Simulation summary

rhombohedral Ir₃La [R3̄m] by DFT (r2SCAN) -> total spin moment 0.00 μB per formula unit
monoclinic Au₂Ca₃O₄ [C2/m] by DFT (r2SCAN) -> net magnetic moment 0.00 μB per formula unit
trigonal VHf₂S₄Te₂ [P3m1] by HSEsol (remark: another spin order may be lower) -> net magnetic moment per f.u. 1.56 Bohr magnetons
Sr15Co2Sc2Ti6O35 [P-1] by DFT (r2SCAN) -> magnetic moment 0.00 μB/formula unit
monoclinic NbGaSi₂₂O₄₈ [C2] by r²SCAN+rVV10 -> net magnetic moment 0.00 μB/formula unit
tetragonal In₂SeS₂ [I4₁md] by r²SCAN+rVV10 -> total spin moment 0.00 μB per formula unit
tetragonal MnTi₁₀Sb₅ [I422] by DFT (r2SCAN) -> total magnetic moment per formula unit 0.00 μB
Heusler TiMnCo2 [Fm-3m] by DFT (r2SCAN) -> net magnetic moment 5.01 μB/formula unit
cubic V₂Sm₂O₇ [Fd3̄m] by r²SCAN+U (remark: 4f moments left out) -> total magnetic moment 2.00 μB per formula unit
orthorhombic NiMgLi₂F₇ [Imma] by DFT (r2SCAN) -> net magnetic moment per f.u. 0.00 Bohr magnetons
tetragonal CaCsI₂Cl [P4/mmm] by r²SCAN+rVV10 -> net magnetic moment per f.u. 0.00 Bohr magnetons
tetragonal Mn₂BaP₂ [I4/mmm] by r²SCANh (remark: in its own antiferromagnetic order) -> total magnetic moment 0.00 μB/formula unit
Pb3CdSe4 [R-3m] by vdW-DF3-opt2 -> total magnetic moment 0.00 μB/formula unit
orthorhombic InCo₆Ti₅ [Cmmm] by DFT (r2SCAN) -> magnetic moment per formula unit 4.99 μB
Zr33PdAu11C30 [P31m] by DFT (r2SCAN) -> total magnetic moment 0.00 μB per formula unit
tetragonal Mg₂BaSb₂ [I4/mmm] by r²SCAN+rVV10 -> total magnetic moment 0.00 μB per formula unit